First-principles data

PBEsol run on CaBa3Te4 (Cmmm, #65) finished: static ε_r = 13.8
r2SCAN and r2SCAN+rVV10 run on Pd3K2Se4 (Fddd, #70) finished: static ε_r = 11.4
r²SCAN run on ZnSe (R3m, #160) finished: static ε_r = 9.3 [experimental value: ZnSe (F-43m): static permittivity = 9.1 (clamped)]
PBEsol run on KSePS (Cc, #9) finished: static ε_r = 8.2
r²SCAN run on HfGaSbO6 (P4_2nm, #102) finished: static ε_r = 15.7
r²SCAN run on Mg2GeO4 (Cmc2_1, #36) finished: static ε_r = 18.3
r²SCAN run on GaInCaO4 (Cmcm, #63) finished: static ε_r = 12.2
PBEsol run on Al4GaP4N (P1, #1) finished: static ε_r = 11.8
r2SCAN+D4 run on K2NiF4-type Ca2SiO4, +1.6% strain applied along the [110] axis finished: static ε_r = 15.4
PBEsol run on ZrHfSc2N2O4 (C2, #5) finished: static ε_r = 105.9
r2SCAN+U and PBEsol+U run on UPd3Rb2S6 (Fmmm, #69) finished: static ε_r = 13.6
r²SCAN run on W2BiAgO8 (C2/m, #12) (remark: has imaginary modes) finished: static ε_r = 40.1